Calculated properties

Task: estimate the PBEsol with the coupling to phonons result for YScIr2 (space group P4/mmm).
Answer: Sommerfeld constant γ 2.86 mJ/(mol K²)